Simulation summary

DFT (r2SCAN) predicts that SnB2TiO6 [R-3] (-1.6% biaxial strain in the (11-20) plane) has a softest optical mode frequency at q = 0 (negative if unstable) of -47.79 cm-1, an average ε∞ of 5.481 and a n∞ (orientational average) of 2.341.